At the r2SCAN meta-GGA level, CsFeHgAs (P4/nmm) shows a formation energy from the elements of -0.35 eV per atom. At the r2SCAN meta-GGA level, K3SbS4 (No. 217) shows a formation energy from the elements of -1.07 eV per atom. At the r2SCAN+D4 level, Sb2I3Cl3 (R3) shows a formation energy from the elements of -0.69 eV per atom. According to r2SCAN meta-GGA, Ba2ThMn2As4 (No. 12) has a formation energy from the elements of -1.22 eV per atom. At the RPBE level, NbMo3N4 (No. 187) (remark: doubtful: it includes the strain energy of another functional's geometry) shows a formation energy from the elements of -0.61 eV per atom. At the HSE06 hybrid DFT level, CaSO4 (I41/amd) shows a formation energy from the elements of -2.27 eV per atom. Experiment gives CaSO4 (Cmcm) a formation enthalpy of -1432.7 kJ/mol, or -2.4748 eV/atom (298 K). According to r2SCAN meta-GGA, Cs3Er2F9 (No. 160) has a formation energy from the elements of -3.80 eV per atom. According to r2SCAN meta-GGA, BaInSnP2 (P-3m1) has a formation energy from the elements of -0.68 eV per atom. At the r2SCAN+U level, CoThI5Br (No. 1) shows a formation energy from the elements of -1.06 eV per atom. At the DFT (PBE) level, SrIrSn (No. 129) shows a formation energy from the elements of -0.46 eV per atom. At the r2SCAN meta-GGA level, Ru3Al2 (No. 139) shows a formation energy from the elements of -0.53 eV per atom. At the r2SCAN+rVV10 level, LiZn4P3 (No. 119) shows a formation energy from the elements of -0.32 eV per atom.